First-principles data

* CaMgRh$_2$C$_2$ (calcium magnesium rhodium carbide) (space group Fmmm): HISS near-Fermi-level density of states (DOS, window half-width ≈ 0.4 eV) 0.201 states/eV per atom